Computed values

rVV10 gives ClF in P21/c (at 3 GPa) a lowest optical phonon at the zone centre (negative if imaginary) of 73.99 cm⁻¹.
HSE predicts that KMg₄SbBi₂ in P4/mmm has a lowest optical phonon at the zone centre (negative if imaginary) of 42.11 cm⁻¹.
MACE-MPA-0 (machine-learned potential) gives Cu3N in P6322 a lowest optical phonon at the zone centre (negative if imaginary) of 78.42 cm⁻¹.
optPBE-vdW predicts that VNO₂F₆ in Cmmm (P = 4 GPa) has a lowest optical phonon at the zone centre (negative if imaginary) of -31.76 cm⁻¹.